Calculated properties

* tetragonal MgPt4Zn3 in P4/mmm: r2SCAN mass per unit volume 14.40 g/cm³, E_hull (compound itself excluded from the hull) -9 meV/atom, E_coh per atom 4.32 eV per atom, density of states at the Fermi level 0.22 per eV per atom
* Fe3CrO6 in Cmc21: r2SCAN+U mass per unit volume 4.97 g/cm³, E_hull (compound itself excluded from the hull) 64 meV/atom
* rhombohedral Tl3AsTe3 in R3m: r2SCAN+rVV10 mass per unit volume 7.27 g/cm³, E_coh per atom 2.66 eV per atom
* monoclinic CaZrNI3 in P21/c: r2SCAN+rVV10 mass per unit volume 4.57 g/cm³, E_hull (compound itself excluded from the hull) 19 meV/atom, E_coh per atom 4.61 eV per atom
* tetragonal LuY2Ge2 in P4/mbm: r2SCAN mass per unit volume 6.96 g/cm³, E_coh per atom 4.96 eV per atom, density of states at the Fermi level 0.712 per eV per atom
* trigonal AgGdTe2 in P3m1: r2SCAN mass per unit volume 6.69 g/cm³, E_hull (compound itself excluded from the hull) 12 meV/atom, E_coh per atom 3.92 eV per atom [experiment: AgGdTe2 (tetragonal, AgGdTe2 type): density = 7.02 g/cm³ (X-ray)]
* tetragonal LaThPbSb in P4/mmm: r2SCAN mass per unit volume 8.48 g/cm³, E_hull (compound itself excluded from the hull) 39 meV/atom, E_coh per atom 4.78 eV per atom, density of states at the Fermi level 0.29 per eV per atom
* BaMgI4 in Pnma: r2SCAN+rVV10 mass per unit volume 4.11 g/cm³, E_hull (compound itself excluded from the hull) 84 meV/atom, E_coh per atom 3.22 eV per atom